Calculations on monoclinic LaZnFeSnO$_6$ (space group #7) with r²SCAN+U (remark: without LO-TO splitting) yield a highest-frequency Γ mode without LO–TO splitting of 712 cm^-1. Calculations on a F$_\text{i}$ center in orthorhombic yttrium oxide fluoride (space group #62) with HSE (remark: further charges may be stable) yield an ε(1-/0) − E$_v$ of 0.68 eV and an E$_c$ − ε(1-/0) of 5.97 eV. With r²SCAN, we obtain for a (111)-oriented surface of orthorhombic RuGa$_2$ (space group #70) (outermost layer Ga, subsurface Ga and Ru) a surface energy per unit area of 1.7 J m⁻². With r²SCAN, we obtain for monoclinic Mn$_7$Ge$_3$O$_{20}$ (space group #8) (remark: the magnetic order is undecided) a net magnetization of 0.1 μB/atom. Calculations on cubic ErPdCu$_4$ (space group #216) with r²SCAN yield a main component V$_{zz}$ of the EFG tensor at Er of 0.00 ×10²¹ V/m², a main component V$_{zz}$ of the EFG tensor at Pd of 0.00 ×10²¹ V/m², a main component V$_{zz}$ of the EFG tensor at Cu of -3.16 ×10²¹ V/m², a Cu-site field-gradient asymmetry parameter of 0.00, a Cu quadrupolar coupling constant C$_Q$ (absolute value) of 16.8 MHz and a highest Cu NQR frequency of 8.40 MHz. With r²SCAN, we obtain for cubic Rb$_3$AlH$_6$ (space group #225) a rubidium 4p occupation number per atom of 6.0, a VBM-referenced center of mass of the occupied Rb 4p partial DOS of -10.81 eV, an aluminum 3p occupation number per atom of 2.2, a VBM-referenced center of mass of the occupied Al 3p partial DOS of -2.24 eV, a hydrogen 1s occupation number per atom of 1.4 and a VBM-referenced center of mass of the occupied H 1s partial DOS of -1.61 eV. Calculations on orthorhombic Cm$_2$S$_3$ (space group #62) with r²SCAN yield a size of the spin moment μ$_S$ per curium atom with spin-orbit interaction included of 6.55 Bohr magnetons. With r²SCAN, we obtain for SrCo2Al9 (space group P6/mmm) an unscreened free-electron (Drude) plasma energy of 3.32 eV, a smallest eigenvalue of the unscreened plasma frequency tensor of 2.92 eV, a lowest plasmon excitation energy of 15.08 eV, a solar energy absorption of an opaque layer of 45 %, a visible transmittance T$_{vis}$ at a film thickness of 10 nm of 14 % and a hyperbolic window width of 0.12 eV. Calculations on monoclinic Sn$_2$P$_5$O$_{15}$ (space group #7) with r²SCAN yield a mean Sn Bader volume of 18.2 Å^3, a mean P Bader volume of 2.9 Å^3 and a mean O Bader volume of 16.5 Å^3. With r²SCAN+rVV10, we obtain for hexagonal CsNpS$_2$ (space group #194) a hull distance of 0.0 meV/atom, an atomization energy per atom of 4.89 eV/atom, a ρ$_{calc}$ of 5.93 g/cm³ and a formation energy per atom including spin-orbit coupling of -1.883 eV/atom. Calculations on n-type conduction in C5H8LiNO4 (space group P1) with HSE06 + spin-orbit coupling (remark: The electrons are so heavy that they may hop rather than move in bands, which the calculation assumes) yield a thermopower at 300 K for a doping level of 1e+18 cm⁻³ of -691 μV K⁻¹, a thermopower at 300 K for a doping level of 1e+19 cm⁻³ of -493 μV K⁻¹, a thermopower at 300 K for a doping level of 1e+20 cm⁻³ of -296 μV K⁻¹ and a thermopower at 300 K for a doping level of 1e+21 cm⁻³ of -106 μV K⁻¹. With r²SCAN, we obtain for Mg2VO3 (space group Immm) (-2% uniaxial strain along [010]) a net magnetization of 0.0 μB/atom. Calculations on p-type conduction in monoclinic AgAsO$_3$ (space group #12) with r²SCAN + spin-orbit coupling (remark: The undoped crystal's own electrons and holes change the coefficient by 10 μV/K or more up to 10¹⁹ per cm³ at 900 K, and the second set's often at heavier doping and lower temperature too. Those values, of which some even have their sign reversed, hang on the gap, and on giving electrons and holes the same relaxation time. r2SCAN usually makes a gap too narrow. HSE06 gives these bands a gap of 1.97 eV) yield a thermopower at 300 K for a doping level of 1e+18 cm⁻³ of 630 μV K⁻¹, a thermopower at 300 K for a doping level of 1e+19 cm⁻³ of 432 μV K⁻¹, a thermopower at 300 K for a doping level of 1e+20 cm⁻³ of 237 μV K⁻¹ and a thermopower at 300 K for a doping level of 1e+21 cm⁻³ of 71 μV K⁻¹. Calculations on a (0001)-oriented surface of trigonal Ti$_2$N$_2$S (space group #164) with r²SCAN yield a surface energy per unit area of 0.7 J m⁻². Calculations on orthorhombic Sc$_5$Si$_2$Sb$_2$ (space group #64) with r²SCAN yield a formation enthalpy of -1.0 eV/atom. With HSE, we obtain for an Ag$_\text{i}$ center in amorphous SiN$_{1.333}$ (remark: this method failed its lab check in oxides; a learned potential made the glass; often metastable; the carrier often lies away from the defect) a σ of ε(+2/+1) − E$_{VBM}$ over sites of 0.13 eV.